First-principles data

Compound, Symmetry, Method, Calculated bandgap [eV]
LiHf3S6, P-3m1, r²SCAN+rVV10, 0.00